* Fe3Pd12Ga (space group P4/mmm): r2SCAN mean Bader effective charge QB of Fe 0.85 e, mean Bader effective charge QB of Pd -0.27 e, mean Bader effective charge QB of Ga 0.67 e
* NdRhSn (space group P-62m): r2SCAN mean Bader effective charge QB of Nd 1.47 e, mean Bader effective charge QB of Rh -1.28 e, mean Bader effective charge QB of Sn -0.19 e